Computed values

Task: estimate the r2SCAN+rVV10 result for Zr8Pd5Pt3Sn2Ge2Si4 (Cm).
Answer: volume of the conventional unit cell 933.6 Å³ and number of formula units Z 2

Q: What does DFT-r2SCAN give for θ-CuAl2?
A: The volume of the conventional unit cell (Z = 4) is 172.8 Å³ and the volume per atom is 14.40 Å³.

Task: estimate the DFT-PBE result for TaCoC (Pmma).
Answer: volume of the conventional unit cell 198.2 Å³, number of formula units Z 6 and volume per atom 11.01 Å³

Task: estimate the DFT-r2SCAN result for LaTaON2 (P21/c).
Answer: volume of the conventional unit cell 529.6 Å³ and number of atoms in the cell 40

Q: What does DFT-r2SCAN give for the Mo-Co compound MoCo (Pmma)?
A: The volume of the conventional unit cell is 50.66 Å³, the number of atoms in the cell is 4 and the volume per atom is 12.67 Å³.

Task: estimate the MACE-MPA-0 (machine-learned potential) result for Sr2LuAsO6 (Fm-3m).
Answer: volume of the conventional unit cell (Z = 4) 516.2 Å³

Task: estimate the PET-OMAD-S (machine-learned potential) result for the Zr-Au-In compound Zr3Au2In (P4/mmm).
Answer: volume of the conventional unit cell (6 atoms) 118.0 Å³

Q: What does DFT-r2SCAN give for Zn8Sc3Ti10Ta3O40 (Pm)?
A: The volume of the conventional unit cell (64 atoms) is 762.2 Å³.

Q: What does SevenNet-l3i5 (machine-learned potential) give for K3Tl2InI6 (Cm)?
A: The volume of the conventional unit cell is 1097 Å³ and the number of atoms in the cell is 24.

Q: What does PET-OMat-S (machine-learned potential) give for Ni2PdSn2 (P3m1)?
A: The volume of the conventional unit cell is 83.82 Å³ and the number of atoms in the cell is 5.

Q: What does DFT-r2SCAN give for Si2Sn (P4/nmm)?
A: The volume of the conventional unit cell is 144.4 Å³ and the number of formula units Z is 2.

Q: What does DFT-PBE give for scheelite LiLuF4?
A: The volume of the conventional unit cell is 286.8 Å³ and the number of formula units Z is 4.

Q: What does DFT-r2SCAN give for the U-Ir-Ga compound UIrGa5 (P4/mmm)?
A: The volume of the conventional unit cell is 124.1 Å³, the number of atoms in the cell is 7 and the volume per atom is 17.72 Å³.

Q: What does DFT-PBE give for B5P2As2Sb (I-4m2)?
A: The volume of the conventional unit cell is 277.3 Å³ and the number of formula units Z is 2.

Q: What does PET-OMAD-S (machine-learned potential) give for the Mo-Cu-Rh-Al compound Mo10CuRhAl4 (I-42m)?
A: The volume of the conventional unit cell is 470.0 Å³ and the number of formula units Z is 2.

Task: estimate the GFN1-xTB (tight binding) result for SbGa2AlP4 (C2).
Answer: volume of the conventional unit cell 342.4 Å³ and number of formula units Z 2

Task: estimate the SevenNet-0+D3(BJ) (machine-learned potential) result for In2Ga6Te3Se5 (P3m1).
Answer: volume of the conventional unit cell 446.2 Å³ and number of formula units Z 1

Q: What does DFT-HSE06 give for the Ti-Ni-In-Bi compound Ti2Ni2InBi (I-42d)?
A: The volume of the conventional unit cell (Z = 4) is 421.8 Å³.

Q: What does optB86b-vdW give for NaGe3P3 (Pmc21)?
A: The volume of the conventional unit cell (Z = 2) is 315.0 Å³ and the volume per atom is 22.50 Å³.

Task: estimate the DFT-r2SCAN result for tetragonal GeP.
Answer: volume of the conventional unit cell (Z = 2) 71.52 Å³

Task: estimate the PET-OMat-S (machine-learned potential) result for Ba2NbTiO6 (P4/mmm).
Answer: volume of the conventional unit cell 137.6 Å³ and number of atoms in the cell 10

Q: What does DFT-HSE06 give for Sn3S (R-3c)?
A: The volume of the conventional unit cell (hexagonal axes, 24 atoms) is 622.8 Å³ and the volume per atom is 25.95 Å³.

Task: estimate the PET-OMAD-S (machine-learned potential) result for the Ca-Zn-Ag-Ga compound CaZnAgGa (F-43m).
Answer: volume of the conventional unit cell 299.4 Å³ and number of formula units Z 4

Task: estimate the r2SCAN+U result for alpha-NaMnO2.
Answer: volume of the conventional unit cell 86.32 Å³ and number of atoms in the cell 8